Calculated properties

With G0W0@r2SCAN, we obtain for Na2LiGaAs2 [Cmce, #64] a minimum direct gap from r²SCAN-based G₀W₀ of 1.85 eV and a direct QP gap minus fundamental QP gap (G_0W_0 from r2SCAN) of 0.00 eV.
With r²SCAN, we obtain for Sc2AlSi2 [P4/mbm] a net magnetic moment μ of 0.00 Bohr magnetons per atom.
With r2SCAN+rVV10, we obtain for ZrSiSe [P4/nmm, #129] an E_f of -1.23 eV atom⁻¹.
Calculations on Ga2AlP3 [I-4m2, #119] (constrained to the In2AlP3 lattice) with GGA-PBEsol yield a me* of 0.07 mₑ.
With PBEsol with the coupling to phonons, we obtain for Ca2TaWN4 [P-6m2, #187] a Sommerfeld constant γ of 7.29 mJ/(mol K²).
With r²SCAN, we obtain for KPt2Al [P63/mmc, #194] a shear elastic modulus of 17 GPa and a modulus of elasticity in tension of 45 GPa.
With MS2, we obtain for Ga4As3Sb [I-42m] (remark: doubtful: it includes the strain energy of another functional's geometry) an E_f of -0.28 eV atom⁻¹.
Calculations on Ba2Pt [Pa-3, #205] with r²SCAN yield an E_f of -0.67 eV atom⁻¹.
Calculations on Sm3Lu3MoTe2 [Pnma, #62] with r²SCAN (remark: 4f moments left out; the magnetic order is undecided) yield a maximum local moment m_max of 0.06 Bohr magnetons, a μ0M of 0.02 T, a magnitude of the spin polarization at the Fermi level of 15 % and a min(E_non-FM) − EFM of 1 meV per magnetic atom.
Calculations on LaRuSi3 [I4mm, #107] with GGA-PBEsol (remark: doubtful: the k-mesh, or the interpolation on it, may be too coarse) yield an EPC constant λ of 0.432.
With r2SCAN, from the optical spectrum, we obtain for SrMg2Pt2 [I4/mmm, #139] a plasma frequency of the Drude term of 5.20 eV.
With GGA-PBEsol, we obtain for CsTaS3 [P212121, #19] a computed Eg (direct) of 0.26 eV.
Calculations on Co2As [Amm2] with r²SCAN yield a maximum local moment m_max of 1.62 Bohr magnetons, a μ0M of 0.00 T, a magnitude of the spin polarization at the Fermi level of 0.0 % and a min(E_non-FM) − EFM of -37 meV per magnetic atom.
With r2SCAN+rVV10, we obtain for NdRu2Rh2B4 [P-4, #81] a D_calc of 8.82 g cm⁻³, an energy above the convex hull of competing phases of 10 meV per atom and a density of states at the Fermi level of 0.53 per eV per atom.
Calculations on CaCN2 [R-3m] (on the lattice of CdCN2) with GGA-PBEsol yield a lowest optical phonon frequency at Γ (imaginary shown as negative) of 284.5 cm-1.
With GGA-PBE, we obtain for ScTiCu4 [P4/nmm, #129] a mean atomic volume of 14.5 Å3/atom.